DFT results

r2SCAN+rVV10 predicts that Na2Y3AgTe6 (C2/m) has a volume of the unit cell of 725.0 Å³ and a number of formula units Z of 2. r2SCAN+D3(BJ) predicts that YAt3 (Cmcm) has a unit cell volume of 640.9 Å³ and a number of atoms in the cell of 16. HSE gives CdTl$_{2}$Se$_{2}$ (Pbam, No. 55) a cell volume of 329.6 Å³ and a number of formula units Z of 2. GGA-PBE gives In3Ga2Sb2As3 (R3m) a unit-cell volume (hexagonal axes) of 897.0 Å³ and a number of atoms in the cell of 30. MACE-MPA-0 (machine-learned potential) gives SmHO$_{2}$ (P2$_{1}$/m, No. 11) a unit cell volume (Z = 2) of 98.26 Å³ and a volume per atom of 12.28 Å³. r2SCAN+rVV10 gives rhenium tetrachloride (ReCl$_{4}$) (Cmmm, No. 65) (remark: doubtful: it relaxed to a cell whose proportions differ from the given one's by over 8%) a unit cell volume of 232.8 Å³ and a number of atoms in the cell of 10. PET-MAD-S 1.6 (machine-learned potential) gives GaRu$_{4}$Ta$_{2}$Zr (C2/m, No. 12) a volume of the conventional unit cell (Z = 2) of 252.0 Å³. DFT-LDA predicts that Bi8SnGe7Se20 (P3m1) has a unit cell volume of 888.5 Å³ and a number of formula units Z of 1. MACE-MPA-0 (machine-learned potential) predicts that TaW (Amm2) has a unit cell volume (Z = 6) of 204.9 Å³ and a volume per atom of 17.07 Å³. r²SCAN predicts that Ti2AuZn (P4/mmm) has a conventional cell volume of 64.40 Å³ and a number of atoms in the cell of 4. r2SCAN+rVV10 predicts that Ge$_{2}$S$_{4}$F (P2$_{1}$/c, No. 14) has a cell volume V of 1299 Å³ and a number of atoms in the cell of 56. r²SCAN gives TeSeO$_{4}$ (Ima2, No. 46) a unit-cell volume (24 atoms) of 377.8 Å³. r²SCAN predicts that Ni$_{2}$CoLa$_{8}$ (C2/m, No. 12) has a conventional cell volume (Z = 2) of 680.7 Å³. AM05 predicts that Sr$_{2}$NaSbO (P4/mmm, No. 123) has a cell volume V of 121.3 Å³, a number of atoms in the cell of 5 and a volume per atom of 24.27 Å³. GGA-PBEsol predicts that cadmium indium selenide (CdIn$_{2}$Se$_{4}$) (I4/m, No. 87) has a cell volume (14 atoms) of 394.5 Å³. r²SCAN gives Ru$_{3}$Co$_{4}$Sc$_{12}$ (Immm, No. 71) a unit cell volume of 713.3 Å³ and a number of atoms in the cell of 38. rev-vdW-DF2 gives MoSeTe (Amm2) a conventional cell volume of 273.6 Å³ and a number of atoms in the cell of 12. r2SCAN+U gives FeCrO3 (R-3) a unit cell volume (hexagonal axes) of 298.2 Å³ and a number of formula units Z of 6. r²SCAN gives Pd$_{4}$Sb (Cmmm, No. 65) a conventional cell volume of 174.4 Å³ and a number of atoms in the cell of 10. r²SCAN predicts that ThCaB$_{4}$C$_{4}$ (P4/mnc, No. 128) has a volume of the unit cell of 217.2 Å³ and a number of atoms in the cell of 20. r²SCAN gives Ag$_{3}$Sb$_{2}$ (Ibam, No. 72) a unit cell volume (Z = 4) of 452.5 Å³. GGA-PBEsol predicts that Nb$_{2}$CrTiC$_{4}$ (C2/m, No. 12) has a unit cell volume (Z = 2) of 161.8 Å³. HSE predicts that kesterite-type ZnAg$_{2}$GeS$_{4}$ has a volume of the unit cell (16 atoms) of 348.7 Å³. r²SCAN predicts that Sc3InO (Cm) has a conventional cell volume (Z = 4) of 380.4 Å³. BEEF-vdW predicts that Cu$_{5}$Yb (P6/mmm, No. 191) has a unit cell volume of 94.08 Å³, a number of atoms in the cell of 6 and a volume per atom of 15.68 Å³. SevenNet-0 (machine-learned potential) gives InCa$_{2}$IO$_{6}$ (R3, No. 146) a unit-cell volume (hexagonal axes, 30 atoms) of 473.0 Å³ and a volume per atom of 15.77 Å³. revPBE gives fcc aluminum a cell volume of 66.92 Å³ and a number of atoms in the cell of 4. optB86b-vdW gives SnPH$_{2}$I (Immm, No. 71) a volume of the conventional unit cell of 488.0 Å³, a number of atoms in the cell of 20 and a volume per atom of 24.40 Å³. EAM (force field) predicts that PtCo$_{2}$Fe (P2/m, No. 10) has a unit cell volume of 47.43 Å³ and a number of atoms in the cell of 4. rVV10 predicts that boron monoselenide (BSe) (P$\bar{3}$m1, No. 164) has a cell volume of 67.16 Å³ and a number of formula units Z of 2. GGA-PBEsol predicts that ZnCdSeTe (R3m, No. 160) has a unit-cell volume (hexagonal axes) of 336.7 Å³ and a number of formula units Z of 3. r²SCAN gives Sn$_{2}$Sr$_{5}$Ge (I4/mmm, No. 139) a unit cell volume (16 atoms) of 629.0 Å³.